First-principles data

* Ta5Mn4Ni (P4/mmm): PBEsol+DMFT Sommerfeld coefficient 17.10 mJ/(mol K²)
* L10 PtPd (P4/mmm): PBEsol+DMFT Sommerfeld coefficient 5.718 mJ/(mol K²)
* Al4InN8Ti3 (#156): PBEsol+DMFT Sommerfeld coefficient 41.46 mJ/(mol K²)
* AlCo2Si2 (#164), -3% biaxial strain in the (0001) plane: PBEsol+DMFT Sommerfeld coefficient 3.435 mJ/(mol K²)